DFT results

TaSbO4 [Pna21] by a switching path (energies and Berry phases in r2SCAN+rVV10) → ideal switching field 1.7 MV/cm, intrinsic coercive field relative to the depolarization field P/ε_0 0.45 %, ratio of the polar well depth to the switching barrier 100 %
monoclinic cesium hydrogen sulfate [P21/m] by a symmetry test for polarity (on r2SCAN+rVV10's structure) → ideal switching field 0.0 MV/cm
rhombohedral lithium hexafluoroaluminate [R3] by a switching path → ideal switching field 29.8 MV/cm
KAlTiO4 [I-4] by a symmetry test for polarity (on r2SCAN's structure) → ideal switching field 0.0 MV/cm
rhombohedral Ge7Sb2Se10 [R-3m] by a symmetry test for polarity (on r2SCAN+rVV10's structure) → ideal switching field 0.0 MV/cm
Rb6ZnS4 [P63mc] by a switching path (energies and Berry phases in r2SCAN+rVV10) → ideal switching field 322.6 MV/cm
Ge5Te4I2 [Cm] by a switching path → ideal switching field 1.6 MV/cm
monoclinic Nb2Cs2OSe5 [P21] by a switching path (energies and Berry phases in r2SCAN+rVV10) → ideal switching field 44.3 MV/cm